Calculated properties

Al2Se3 in #9 (ε_biax = -2% in the (001) plane) was studied in r2SCAN+rVV10, where its strain energy equals 5.367 meV atom⁻¹ and its mean biaxial stress (tension positive) equals -1.855 GPa. Within r2SCAN, CsRbLiRhBr6 in P3m1 (-1.5% biaxial strain in the (11-20) plane) is found to have a strain energy of 1.314 meV atom⁻¹ and a mean biaxial stress (tension positive) of -0.466 GPa. ordered Si0.5Sn0.25Ge0.25 in #9 (+2% uniaxial deformation along [001], cell otherwise fixed) was studied in SevenNet-0 (machine-learned potential), where its strain energy equals 2.886 meV atom⁻¹ and its uniaxial stress (tension positive) equals 1.829 GPa. Within PBEsol, Ga2AlB2As5 in #8 (ε_biax = -1% in the (010) plane) is found to have a strain energy of 2.731 meV atom⁻¹ and a mean biaxial stress (tension positive) of -2.246 GPa. InGa2Al3As6 in #156 (-1.6% strain applied along the [11-20] axis) was studied in MACE-MPA-0+D3(BJ) (machine-learned potential), where its strain energy equals 1.666 meV atom⁻¹ and its uniaxial stress (tension positive) equals -1.407 GPa. Within MACE-MPA-0 (machine-learned potential), ordered Nb0.5Ta1.5C in #12 (ε_biax = -1.5% in the (001) plane) is found to have a strain energy of 10.75 meV atom⁻¹ and a mean biaxial stress (tension positive) of -8.507 GPa. Within PBEsol, rock-salt MgSe in Fm-3m (+5.4% shear strain between [110] and [001]) is found to have a strain energy of 7.946 meV atom⁻¹ and a τ of 2.334 GPa. Ti2RuNiBi2 in I-42d (+1.6% biaxial strain in the (001) plane) was studied in PET-MAD-S 1.6 (machine-learned potential), where its strain energy equals 6.180 meV atom⁻¹ and its mean biaxial stress (tension positive) equals 3.171 GPa. Within r2SCAN, KYS2 in #166 (ε_biax = +2% in the (11-20) plane) is found to have a strain energy of 6.153 meV atom⁻¹ and a mean biaxial stress (tension positive) of 1.849 GPa. CdHg2ZnS4 in Cm (-1% uniaxial strain along [100]) was studied in LDA, where its strain energy equals 0.521 meV atom⁻¹ and its uniaxial stress (tension positive) equals -0.711 GPa. Within LDA, sphalerite-type CdSe (ε_biax = -1% in the (110) plane) is found to have a strain energy of 1.400 meV atom⁻¹ and a mean biaxial stress (tension positive) of -0.811 GPa. WMo2 in #2 (ε_biax = -1.5% in the (010) plane) was studied in PET-MAD-S 1.6 (machine-learned potential), where its strain energy equals 8.506 meV atom⁻¹ and its mean biaxial stress (tension positive) equals -5.726 GPa. Within CHGNet 0.3.0+D3(BJ) (machine-learned potential), C6Br6 in #14 (ε_biax = -0.75% in the (100) plane) (remark: doubtful: it relaxed to a cell whose proportions differ from the given one's by over 8%) is found to have a strain energy of 0.086 meV atom⁻¹ and a mean biaxial stress (tension positive) of -0.098 GPa. Within vdW-DF-cx, PdSBr in C2/m (-1.5% biaxial strain in the (001) plane) is found to have a strain energy of 2.831 meV atom⁻¹ and a mean biaxial stress (tension positive) of -1.439 GPa. Within PET-OMAD-S (machine-learned potential), In4AlSb3P2 in #8 (ε_biax = +0.5% in the (001) plane) is found to have a strain energy of 0.319 meV atom⁻¹ and a mean biaxial stress (tension positive) of 0.349 GPa. PbO2 in #141 ((100) plane strained biaxially by +3%, remaining dimensions unchanged) was studied in MACE-MPA-0 (machine-learned potential), where its strain energy equals 14.87 meV atom⁻¹ and its mean biaxial stress (tension positive) equals 4.264 GPa. Within PBEsol, Ra2AuInO4 in P4/mmm (+1.5% biaxial strain in the (110) plane, other dimensions held) is found to have a strain energy of 5.495 meV atom⁻¹ and a mean biaxial stress (tension positive) of 3.012 GPa. CdZnSSe in P63mc (+2% biaxial strain in the (10-10) plane, other dimensions held) was studied in PET-OMAD-S+D3(BJ) (machine-learned potential), where its strain energy equals 8.089 meV atom⁻¹ and its mean biaxial stress (tension positive) equals 2.736 GPa. Al4SiC4 in P63mc (+2% uniaxial strain along [1-100]) was studied in r2SCAN, where its strain energy equals 4.615 meV atom⁻¹ and its uniaxial stress (tension positive) equals 6.540 GPa. tetragonal Zn2TiO4 (ε_biax = -1.5% in the (001) plane) was studied in r2SCAN, where its strain energy equals 3.120 meV atom⁻¹ and its mean biaxial stress (tension positive) equals -3.098 GPa. Ru4CoAu4 in #139 (ε_biax = -1.2% in the (100) plane) was studied in HISS (remark: doubtful), where its strain energy equals 2.915 meV atom⁻¹ and its mean biaxial stress (tension positive) equals -2.611 GPa. Within PET-OMAD-S (machine-learned potential), 2H-LiTaS2 (-1% strain applied along the [1-100] axis) is found to have a strain energy of 0.835 meV atom⁻¹ and a uniaxial stress (tension positive) of -1.705 GPa. Within MACE-MPA-0 (machine-learned potential), Ba4ZrTaRu2O12 in #166 (ε_biax = -0.5% in the (0001) plane) is found to have a strain energy of 0.472 meV atom⁻¹ and a mean biaxial stress (tension positive) of -1.021 GPa. Within PET-OMAD-S (machine-learned potential), Nb3Ru in Pm-3n (+1% uniaxial strain along [111], other dimensions held) is found to have a strain energy of 1.380 meV atom⁻¹ and a uniaxial stress (tension positive) of 2.628 GPa.